Interstitial Ta in ZnTa2O6 in Pbcn was studied in HSE06 (remark: further charges may be stable), where its transition level ε(0/−1) measured from the VBM equals 4.47 eV and its transition level ε(0/−1) measured down from the CBM equals 0.18 eV.